First-principles data

r2SCAN+U with independent particles and HSE06's gap, at long wavelengths run on MnHfO3 (R3c, #161), gap: HSE06, wavelength: 589, thickness: 500 finished: static refractive index in the independent-particle approximation = 2.03, static birefringence Δn (IPA) = 0.036
r2SCAN with independent particles and HSE06's gap, at long wavelengths run on Cs2Te2 (Pbam, #55), gap: HSE06, wavelength: 589, thickness: 500 finished: static refractive index in the independent-particle approximation = 2.26, static birefringence Δn (IPA) = 0.385